## KGaSiS$_4$ (space group #5)
DFT-LDA results
remark: doubtful: it includes the strain energy of another functional's geometry
E − E(I$\bar{4}$ order, 100% unlike pairs): 30.93 meV per atom